[r2SCAN+rVV10] Dy2Na3SbTe6 (C2/m, monoclinic): volume = 31.1 Å³ per atom
[r²SCAN] Pd2Pt5Sn (Pbam, orthorhombic): volume = 15.7 Å³ per atom